DFT results

Compound & Space group & Theory & Result \\
\hline
CoPd$_{5}$Pt$_{6}$ & Immm & r²SCAN & cobalt 3d occupation number per atom 7.5; centre of gravity of the occupied Co 3d states with respect to the Fermi energy -2.80 eV; palladium 4d occupation number per atom 9.2; centre of gravity of the occupied Pd 4d states with respect to the Fermi energy -2.89 eV; platinum 5d occupation number per atom 9.0; centre of gravity of the occupied Pt 5d states with respect to the Fermi energy -3.20 eV \\
SrCrIrP2 & I-4m2 & r²SCAN & chromium 3d occupation number per atom 5.2; centre of gravity of the occupied Cr 3d states with respect to the Fermi energy -2.48 eV; iridium 5d occupation number per atom 8.1; centre of gravity of the occupied Ir 5d states with respect to the Fermi energy -3.84 eV; phosphorus 3p occupation number per atom 3.9; centre of gravity of the occupied P 3p states with respect to the Fermi energy -4.43 eV \\
BaAu$_{6}$Ge$_{2}$ & P4/mmm & r²SCAN & germanium 4p occupation number per atom 3.2; centre of gravity of the occupied Ge 4p states with respect to the Fermi energy -3.48 eV \\
Y4PdGa12 & Im-3m & r²SCAN & yttrium 4d occupation number per atom 2.3; centre of gravity of the occupied Y 4d states with respect to the Fermi energy -2.72 eV; palladium 4d occupation number per atom 9.2; centre of gravity of the occupied Pd 4d states with respect to the Fermi energy -3.91 eV; gallium 4s occupation number per atom 1.1; centre of gravity of the occupied Ga 4s states with respect to the Fermi energy -6.41 eV \\
Sr$_{2}$PtAu$_{3}$ & Pmm2 & r²SCAN & platinum 5d occupation number per atom 9.4; centre of gravity of the occupied Pt 5d states with respect to the Fermi energy -2.35 eV; gold 5d occupation number per atom 9.8; centre of gravity of the occupied Au 5d states with respect to the Fermi energy -4.41 eV \\
Pd$_{8}$Ag$_{2}$Bi & C2/m & r²SCAN & bismuth 6p occupation number per atom 2.9; centre of gravity of the occupied Bi 6p states with respect to the Fermi energy -4.57 eV \\
Sc$_{8}$As$_{4}$Se$_{3}$ & C2/m & r²SCAN & selenium 4p occupation number per atom 4.7; centre of gravity of the occupied Se 4p states with respect to the Fermi energy -5.03 eV \\
MgSnSi$_{2}$O$_{6}$ & C2/c & r²SCAN & oxygen 2p occupation number per atom 5.2; occupied O 2p band center relative to the valence band maximum -4.11 eV \\
HfCuAgZn & F-43m & r²SCAN & hafnium 5d occupation number per atom 3.6; centre of gravity of the occupied Hf 5d states with respect to the Fermi energy -2.35 eV; copper 3d occupation number per atom 9.7; centre of gravity of the occupied Cu 3d states with respect to the Fermi energy -3.28 eV; silver 4d occupation number per atom 9.7; centre of gravity of the occupied Ag 4d states with respect to the Fermi energy -5.79 eV \\
KTe$_{6}$ & C2/c & r2SCAN+rVV10 & potassium 3p occupation number per atom 6.0; centre of gravity of the occupied K 3p states with respect to the Fermi energy -14.42 eV; tellurium 5s occupation number per atom 1.9; centre of gravity of the occupied Te 5s states with respect to the Fermi energy -11.37 eV; tellurium 5p occupation number per atom 4.1; centre of gravity of the occupied Te 5p states with respect to the Fermi energy -3.01 eV \\
C$_{22}$H$_{28}$CoN$_{2}$O$_{10}$ & P$\bar{1}$ & r2SCAN+rVV10 & carbon 2p occupation number per atom 2.6; occupied C 2p band center relative to the valence band maximum -5.79 eV; oxygen 2p occupation number per atom 4.8; occupied O 2p band center relative to the valence band maximum -4.96 eV \\
RhPtZn$_{6}$ & Pmm2 & r²SCAN & rhodium 4d occupation number per atom 8.9; centre of gravity of the occupied Rh 4d states with respect to the Fermi energy -2.46 eV; platinum 5d occupation number per atom 9.4; centre of gravity of the occupied Pt 5d states with respect to the Fermi energy -3.76 eV; zinc 3d occupation number per atom 10; centre of gravity of the occupied Zn 3d states with respect to the Fermi energy -7.69 eV \\
Sr6PtBi2 & P-62m & r2SCAN+rVV10 & platinum 5d occupation number per atom 9.5; centre of gravity of the occupied Pt 5d states with respect to the Fermi energy -2.69 eV; bismuth 6s occupation number per atom 1.9; centre of gravity of the occupied Bi 6s states with respect to the Fermi energy -10.85 eV; bismuth 6p occupation number per atom 4.9; centre of gravity of the occupied Bi 6p states with respect to the Fermi energy -2.36 eV \\
NaGeAs$_{3}$ & P2$_{1}$/m & r2SCAN+rVV10 & germanium 4s occupation number per atom 1.6; occupied Ge 4s band center relative to the valence band maximum -7.47 eV; germanium 4p occupation number per atom 2.5; occupied Ge 4p band center relative to the valence band maximum -2.86 eV; arsenic 4s occupation number per atom 1.7; occupied As 4s band center relative to the valence band maximum -10.84 eV \\
Ba$_{2}$Au$_{5}$Ga$_{5}$ & Amm2 & r²SCAN & gallium 4p occupation number per atom 2.5; centre of gravity of the occupied Ga 4p states with respect to the Fermi energy -3.68 eV \\
Y$_{2}$PtAl$_{6}$Ge$_{4}$ & R$\bar{3}$m & r²SCAN & yttrium 4d occupation number per atom 2.0; centre of gravity of the occupied Y 4d states with respect to the Fermi energy -3.08 eV; platinum 5d occupation number per atom 9.0; centre of gravity of the occupied Pt 5d states with respect to the Fermi energy -4.88 eV; aluminum 3p occupation number per atom 1.9; centre of gravity of the occupied Al 3p states with respect to the Fermi energy -4.66 eV \\